r2SCAN gives TaNb2RuN4 (Pmm2, orthorhombic) a cell volume V of 85.13 Å³ and a number of formula units Z of 1.
PBE+D3(BJ) gives Mg2Br3I (P3m1) a unit cell volume of 168.6 Å³, a number of atoms in the cell of 6 and a volume per atom of 28.10 Å³.
PBE+U gives Eu2FeC4 (Ibam, orthorhombic) a unit cell volume (28 atoms) of 430.4 Å³.
PBE gives ZnHfO3 (R3c, rhombohedral) a unit-cell volume (hexagonal axes, Z = 6) of 352.1 Å³.
N12 predicts that ZnCd3SeTe3 (R3m, rhombohedral) has a cell volume V (hexagonal axes, 24 atoms) of 757.5 Å³.
r2SCAN predicts that GaBi (I4/m) has a volume of the conventional unit cell of 418.0 Å³ and a number of atoms in the cell of 16.
HSE03 gives TiAs (P6_3/mmc, hexagonal) a unit-cell volume (Z = 4) of 135.8 Å³ and a volume per atom of 16.98 Å³.
PBE gives Al3P2As (P3m1, trigonal) a cell volume V (12 atoms) of 260.6 Å³ and a volume per atom of 21.72 Å³.